Calculated properties

NdNiBi (F-43m) by DFT (r2SCAN) -> unit-cell volume 289.7 Å³, number of formula units Z 4